{"compound": "Ca2O4Zr", "space_group": "Pbam, No. 55", "system": "promethium incorporated on the calcium sublattice", "method": "r2SCAN with HSE06 band edges", "remark": "further charges may be stable", "emission width at 300 K (hole capture at charge 0) [eV]": 0.64}